MnGaMoO6 in P42nm
functional: r2SCAN+U shifted to the HSE06 gap
long-wavelength refractive index: 2.75
ε_inf: 7.59
refractive index n (λ = 589 nm): 3.27
double refraction at long wavelengths: 0.214
birefringence value (Δn) at λ = 589 nm: 0.244
optical absorption edge at 1 μm⁻¹ (direct transitions only): 1.57 eV

Fe₂CoNi₅ in #47
functional: GGA-PBEsol
a-axis lattice constant: 3.467 angstrom
b: 3.527 angstrom
lattice constant c: 6.922 angstrom
crystal density: 9.107 g/cm³
average nearest-neighbor distance: 2.446 angstrom
min. Co–1NN distance: 2.437 angstrom